Calculated properties

cobalt arsenic sulfide (CoAsS) (Pmn21), +1.2% shear strain between [010] and [001] by optB88-vdW => density of states within about 0.2 eV of the Fermi level 0.100 states/eV per atom, energy relative to the unstrained cell 0.795 meV/atom, shear stress 1.400 GPa
CrCo2ZnN (P4/mmm) by r2SCAN meta-GGA => electrons per atom (filled shells, N 2p) 4.2, band centre from the Fermi level (filled shells, N 2p) -7.15 eV
BaSr3In3 (R-3m) by r2SCAN meta-GGA => mean interband ε2 from 800 to 2500 nm 26
CuBe7B2 (P4mm) by r2SCAN meta-GGA => magnetic moment 0.00 μB per atom